Computed values

crystal  symmetry  case  functional  remark  result
rhombohedral LaNi2Rh  R-3m, no. 166  -  r2SCAN  -  site moments (Ni) 0.41 μB
tetragonal Mg2Pd8As  P4/mmm, no. 123  -  r2SCAN  -  shear modulus 49.8 GPa; Young's modulus 134 GPa; Poisson ratio 0.35; density 9.45 g/cm³; hydrostatic bulk modulus 146 GPa; universal anisotropy index 0.61
rhombohedral CaCN2  R-3m, no. 166  at T = 300 K  r2SCAN  -  lattice thermal conductivity (a) 16 W/(m K); lattice thermal conductivity (b) 16 W/(m K); lattice thermal conductivity (c) 16 W/(m K)
rhombohedral SrCaMg2Au4  R-3m, no. 166  -  r2SCAN  -  interband ε2 (0.5 eV) 48; interband ε2 (0.75 eV) 31; interband ε2 (1 eV) 16; interband ε2 (1.25 eV) 15; interband ε2 (1.5 eV) 11; interband ε2 (2 eV) 9.8
cubic WAs2  Pa-3, no. 205  -  OFR2  -  formation energy 0.54 eV per atom
tetragonal Ir3PdGa4  P4/mmm, no. 123  -  r2SCAN  elastically unstable  elastic constant (C11) 302 GPa; elastic constant (C12) 175 GPa; elastic constant (C13) 183 GPa; elastic constant (C33) 301 GPa; elastic constant (C44) 62.6 GPa; elastic constant (C66) -23.9 GPa
rhombohedral Sc4Ni2Pt  R-3m, no. 166  -  r2SCAN  -  reflectance (450 nm) 42 %; reflectance (550 nm) 44 %; reflectance (633 nm) 47 %; reflectance (650 nm) 49 %
rhombohedral In5Ga2P7  R3m, no. 160  -  PET-OMAD-S (machine-learned potential)  -  bulk modulus 68 GPa
Ca4Au3Sn  Pmm2  -  r2SCAN  -  elastic constant (C11) 57.9 GPa; elastic constant (C12) 38.0 GPa; elastic constant (C13) 32.6 GPa; elastic constant (C22) 87.5 GPa; elastic constant (C23) 37.7 GPa; elastic constant (C33) 89.9 GPa
brookite TiO2  Pbca, no. 61  holes  r²SCAN + SOC  -  Seebeck coefficient at 300 K (doping 1e+18 per cm³) 568 μV/K; Seebeck coefficient at 300 K (doping 1e+19 per cm³) 372 μV/K; Seebeck coefficient at 300 K (doping 1e+20 per cm³) 195 μV/K; Seebeck coefficient at 300 K (doping 1e+21 per cm³) 113 μV/K
LaLuCu2O2Se2  P4mm  -2.4% uniaxial strain along [100], other dimensions held  PBEsol  doubtful  mean electronic relative permittivity 8.603; long-wavelength refractive index (mean over directions) 2.933
tetragonal Ba2ZrS4  I4/mmm, no. 139  -  B3LYP  -  volume 29.0 Å³ per atom
tetragonal In2GeS  I-42d, no. 122  -  optB88-vdW  -  volume 29.3 Å³ per atom
Zn2SnSe4  I-4  Se vacancy, in the growth that favours it most  r²SCAN+rVV10 with HSE06 band edges  -  formation energy with Fermi level at valence band top (charge +2) 1.09 eV; formation energy with Fermi level at valence band top (charge +1) 1.25 eV; formation energy with Fermi level at valence band top (charge 0) 1.59 eV; formation energy with Fermi level at valence band top (charge -1) 3.72 eV; formation energy with Fermi level at valence band top (charge -2) 5.79 eV
trigonal Ti5W4  P-3m1, no. 164  -  PBEsol  -  density 11.41 g/cm³; mean distance to the nearest neighbour 2.603 Å; lattice constant a 4.506 Å; lattice constant c 8.070 Å; mean distance from the Ti site to its 8 nearest neighbours 2.759 Å
monoclinic C3H12Li2N6O7S  C2/c, no. 15  -  r²SCAN+rVV10  -  electron density of states mass 1.9 m_e; effective density of conduction states at 300 K 6.6e+19 per cm³; distance to the next conduction band 0.08 eV; hole mass 7.1 m_e; hole density of states mass 11 m_e; effective density of valence states at 300 K 9.2e+20 per cm³
tetragonal ScHfCo2  P4/mmm, no. 123  -  r2SCAN  -  sizes of spin moments (with spin-orbit coupling, Sc) 0.29 μB; sizes of spin moments (with spin-orbit coupling, Hf) 0.26 μB; sizes of spin moments (with spin-orbit coupling, Co) 1.24 μB; net spin moment (with spin-orbit coupling) 1.15 μB per formula unit
monoclinic Ba2TeSe4  P2_1/m, no. 11  -  r²SCAN+rVV10  -  electron effective mass 0.47 electron masses
orthorhombic InSbSe3  Cmc2_1, no. 36  isolated sheet, thickness of 2 layers  SCAN  -  hole mass (harmonic mean over directions) 0.316 m_e
cubic HfNiZn2  F-43m, no. 216  in the unit cell of HfPdZn2  LDA  doubtful: differences from other cells or methods may come from unequal k-meshes, smearings or other settings  lowest optical phonon at the zone centre (negative if imaginary) 109.9 cm⁻¹
cubic Au4InBi  F-43m, no. 216  -  r2SCAN  -  states at Fermi level with spin-orbit coupling 0.29 per eV per atom
farringtonite (Mg3(PO4)2)  -  electron transport  HSE06 + SOC  -  Seebeck coefficient at 600 K (doping 1e+18 per cm³) -495 μV/K; Seebeck coefficient at 600 K (doping 1e+19 per cm³) -299 μV/K; Seebeck coefficient at 600 K (doping 1e+20 per cm³) -125 μV/K
rhombohedral Hf4C2Bi  R-3m, no. 166  -  r2SCAN  -  plasma frequency 4.06 eV; rms Fermi velocity 4.72 ×10⁵ m/s; resistivity times mean free path 15.6 ×10⁻¹⁶ Ω m²; lowest plasma frequency 2.60 eV; highest plasma frequency 4.62 eV; resistivity times mean free path along best axis 12.8 ×10⁻¹⁶ Ω m²
scheelite-type SrWO4  -  V_O  r²SCAN with HSE06 band edges  further charges may be stable  zero phonon line (hole capture at charge 0) 3.45 eV; relaxation energy (hole capture at charge 0) 0.95 eV; mean phonon energy (hole capture at charge 0) 43 meV; lower bound on the Huang Rhys factor (hole capture at charge 0) 22.3; classical barrier to nonradiative capture (hole capture at charge 0) 1.64 eV; emission peak if radiative (hole capture at charge 0) 2.50 eV